Computed values

[PBE+D3(BJ)] AlB5N4P2 (P3m1): unit cell volume = 113.6 Å³, number of atoms in the cell = 12
[PBEsol] zinc lead telluride (Zn3PbTe4) (Pm-3m): unit cell volume (8 atoms) = 203.7 Å³